Calculated properties

1. InGaSSe [R3m]: PET-OMat-S+D3(BJ) (machine-learned potential) (remark: without LO-TO splitting) top zone-centre optical mode 289 1/cm
2. AlHfVO6 [Pna21], spin-unpolarized: r2SCAN average volume per atom 9.8 Å³/atom
3. Nb2C [P-3m1]: PBEsol wavenumber of the lowest-lying optical phonon at the Brillouin zone centre (negative if imaginary) 156.2 1/cm
4. ScRhNiCd [F-43m]: HSE06 wavenumber of the lowest-lying optical phonon at the Brillouin zone centre (negative if imaginary) 146.3 1/cm
5. Cu2HgSnTe2S2 [C2]: r²SCAN + spin-orbit coupling (remark: The undoped crystal's own electrons and holes change the coefficient by 10 μV/K or more up to 10¹⁹ per cm³ at 300 K, up to 10²⁰ at 600 K and up to 10²⁰ at 900 K, and the second set's often at heavier doping and lower temperature too. Those values, of which some even have their sign reversed, hang on the gap, and on giving electrons and holes the same relaxation time. r2SCAN usually makes a gap too narrow. HSE06 gives these bands a gap of 0.51 eV) Seebeck coefficient along the maximum-conductivity direction at zero doping and T = 300 K -58 uV/K, Seebeck coefficient along the maximum-conductivity direction at zero doping and T = 600 K -98 uV/K, Seebeck coefficient along the maximum-conductivity direction at zero doping and T = 900 K -82 uV/K, intrinsic Seebeck coefficient along the second most conductive axis at room temperature -91 uV/K, intrinsic Seebeck coefficient along the second most conductive axis at 600 K -72 uV/K, intrinsic Seebeck coefficient along the second most conductive axis at 900 K -118 uV/K
6. Zr2TiNi2Pd2As4 [Pm]: r2SCAN Pd 4d orbital occupancy per atom 9.2, band center ε_4d − E_F of occupied Pd states -3.74 eV, As 4s orbital occupancy per atom 1.6, band center ε_4s − E_F of occupied As states -12.17 eV, As 4p orbital occupancy per atom 3.8, band center ε_4p − E_F of occupied As states -4.28 eV
7. C15 TaV2 [Fd-3m]: optB88-vdW bulk modulus B 200 GPa; vs measured: bulk modulus = 194 GPa (C15, 298 K)
8. C12H19NO2 [Cc]: r²SCAN+rVV10 shifted to the HSE06 gap direct optical absorption onset E_onset at 1 μm⁻¹ 6.35 eV, calculated optical absorption onset relative to E_g 0.00 eV, direct optical absorption onset E_onset at 10 μm⁻¹ 6.36 eV, 589 nm absorption coefficient due to k-conserving transitions 0.00 per μm, ideal solar cell efficiency for a 0.5 μm thick absorber with direct absorption only 0.0 %
9. CoSb2O6 [P-31m]: r²SCAN+U size of the spin moment per cobalt atom with spin-orbit interaction included 2.68 μB
10. Co2Cu2NiAg [Amm2], superlattice, 1/1 stacking: PET-OMat-S (machine-learned potential) θ_D from elastic constants 334.5 K
11. FePt3 [P63/mmc]: r2SCAN product of resistivity and electron mean free path along the least favourable axis 13.4 ×10⁻¹⁶ Ω m², transport spin polarization 44 %
12. LuInO3 [Cmc21]: HSE06+D3(BJ) calculated energy gap 2.94 eV